DFT results

formula, symmetry, functional, Se p contribution to the DOS at the Fermi level [%]
CsCuScSe3, "Cmcm, No. 63", r²SCAN+rVV10, 69